Q: What does PET-OMat-S (machine-learned potential) give for hexagonal Mn3Ge [P63/mmc]?
A: The unit cell volume (Z = 2) is 94.21 Å³ and the volume per atom is 11.78 Å³.

Q: What does r2SCANh give for barium niobium oxide (BaNb₂O₆) [Pbam]?
A: The unit cell volume is 248.2 Å³, the number of atoms in the cell is 18 and the volume per atom is 13.79 Å³.

Q: What does DFT (LDA) give for AlB2PAs2 [Imm2]?
A: The unit-cell volume (Z = 2) is 184.8 Å³ and the volume per atom is 15.40 Å³.

Task: estimate the DFT-PBEsol result for ScAg₃P₂O₈ [C2/m].
Answer: volume of the unit cell (28 atoms) 351.3 Å³ and volume per atom 12.55 Å³

Q: What does DFT (r2SCAN) give for Zr2ZnSb3 [P-4m2]?
A: The conventional cell volume (Z = 1) is 135.5 Å³.

Task: estimate the hybrid DFT (HSE06) result for KBaSrLa₃Ca₆ [I4mm].
Answer: cell volume 1137 Å³, number of formula units Z 2 and volume per atom 47.38 Å³

Q: What does PET-OMat-S (machine-learned potential) give for B2 RuAl [Pm-3m]?
A: The volume of the unit cell (Z = 1) is 27.14 Å³.

Task: estimate the DFT-PBEsol result for Cu₂CdSiS₂Se₂ [Fmm2].
Answer: cell volume V 649.5 Å³ and number of formula units Z 4